Simulation summary

With DFT (PBEsol), we obtain for Mg3MnSe2Te2 (space group R3m, no. 160) (remark: not the ground state) a unit cell volume (hexagonal axes, 24 atoms) of 694.5 Å³.
With LAK, we obtain for the rubidium lithium phosphide RbLi2P (space group Pmmn, no. 59) a cell volume of 184.6 Å³, a number of atoms in the cell of 8 and a volume per atom of 23.07 Å³.